Computed values

At the r2SCAN with HSE06 band edges level, a substitutional Zr impurity at the Sc site in Sc₂SeS₂ (space group No. 71) shows a no. of unpaired electrons for defect charge +1 of 0.00 and a no. of unpaired electrons for defect charge 0 of 1.
According to r2SCAN with HSE06 band edges, an O self-interstitial in SrGeTeO₆ (space group No. 149) has a no. of unpaired electrons for defect charge +3 of 1, a no. of unpaired electrons for defect charge +1 of 1, a no. of unpaired electrons for defect charge 0 of 0.00 and a no. of unpaired electrons for defect charge -2 of 0.00.
According to r2SCAN with HSE06 band edges, N on O's site in Ba2Sc2(B2O5)(BO3)2 (space group C2/c) (site 4e at 0 0.58 0.25) has a no. of unpaired electrons for defect charge +1 of 0.00, a no. of unpaired electrons for defect charge 0 of 1 and a no. of unpaired electrons for defect charge -1 of 0.00.
According to r2SCAN with HSE06 band edges, Al on Ge's site in AgAlGe2O6 (space group C2/c) (remark: further charges may be stable) has a no. of unpaired electrons for defect charge 0 of 1 and a no. of unpaired electrons for defect charge -1 of 0.00.
At the r2SCAN with HSE06 band edges level, Ni on Hf's site in Hf3TiO8 (space group I-42m) (site 4d at 0 0.5 0.25) shows a no. of unpaired electrons for defect charge +3 of 3, a no. of unpaired electrons for defect charge 0 of 0.00, a no. of unpaired electrons for defect charge -1 of 3, a no. of unpaired electrons for defect charge -2 of 2 and a no. of unpaired electrons for defect charge -3 of 3.
At the r2SCAN with HSE06 band edges level, an Al self-interstitial in Bi₂Al₄O₉ (space group No. 55) (remark: further charges may be stable) shows a no. of unpaired electrons for defect charge +3 of 0.00, a no. of unpaired electrons for defect charge +2 of 1 and a no. of unpaired electrons for defect charge +1 of 0.00.
According to r2SCAN with HSE06 band edges, Cl on the O site in Ba(NO₃)Cl (space group No. 62) (8d: 0.07, 0.55, 0.35) (remark: further charges may be stable) has a no. of unpaired electrons for defect charge +1 of 0.00, a no. of unpaired electrons for defect charge 0 of 1 and a no. of unpaired electrons for defect charge -1 of 0.00.
According to r2SCAN with HSE06 band edges, a Ge vacancy in Ca₂Ge₃O₈ (space group No. 12) (site multiplicity 4, Wyckoff letter h, frac. coords 0 0.26 0.5) has a no. of unpaired electrons for defect charge +2 of 0.00, a no. of unpaired electrons for defect charge +1 of 1, a no. of unpaired electrons for defect charge 0 of 2, a no. of unpaired electrons for defect charge -1 of 1, a no. of unpaired electrons for defect charge -2 of 0.00 and a no. of unpaired electrons for defect charge -3 of 1.